DFT results

PBEsol+SOC run on S6VZr2 (space group P-31m, trigonal) (remark: another spin order may be lower) finished: net magnetic moment = 1.00 μB per formula unit
DFT (r2SCAN) run on CuO6RuSr2 (space group R3, rhombohedral) (remark: doubtful: the cell isn't fully relaxed; another spin order may be lower) finished: net magnetic moment = 4.00 μB per formula unit
DFT (r2SCAN) run on Mn2Co2Ir2AlSi (space group P-4m2) finished: net magnetic moment = 9.06 μB per formula unit
DFT (r2SCAN) run on As5Fe3NiSb3 (space group Pm, monoclinic) (remark: another spin order may be lower) finished: net magnetic moment = 2.22 μB per formula unit
DFT (PBE) run on CaLu2O5Sr (space group Cmcm, orthorhombic) finished: net magnetic moment = 0.00 μB per formula unit
DFT (r2SCAN) run on Mn2RhN (space group R3m) finished: net magnetic moment = 0.00 μB per formula unit
DFT (r2SCAN) run on K2B11C (space group I4mm) finished: net magnetic moment = 0.00 μB per formula unit
DFT (r2SCAN) run on LaNb2O7Rb2 (space group Cmcm, orthorhombic) finished: net magnetic moment = 0.00 μB per formula unit
DFT (r2SCAN) run on Co3Fe2 (space group C2/m, monoclinic) finished: net magnetic moment = 11.29 μB per formula unit
DFT (PBEsol) run on Ni2O6PdRh (space group R3, rhombohedral) (remark: doubtful: the cell isn't fully relaxed; another spin order may be lower) finished: net magnetic moment = 2.92 μB per formula unit
DFT (r2SCAN) run on MgCoAlO4 (space group Imma) finished: net magnetic moment = 0.00 μB per formula unit
SCAN+rVV10 run on I6K2Ru (space group Fm-3m, cubic) (remark: another spin order may be lower) finished: net magnetic moment = 2.00 μB per formula unit